Simulation summary

CuBS2 (space group P2_1)
functional: DFT-r2SCAN
largest longitudinal e: 0.85 C/m²
largest longitudinal d: 15.6 pC/N
largest shear d: 36.0 pC/N
size of hydrostatic d: 8.2 pC/N
largest longitudinal g: 149 mV m/N
largest thickness coupling k2: 7.2 %

BaCu(SeO3)2 (space group Pmn2_1)
functional: r²SCAN and HSE06
largest longitudinal e: 0.47 C/m²
largest longitudinal d: 5.6 pC/N
largest shear d: 13.1 pC/N
size of hydrostatic d: 4.8 pC/N
largest longitudinal g: 65.1 mV m/N
largest thickness coupling k2: 2.8 %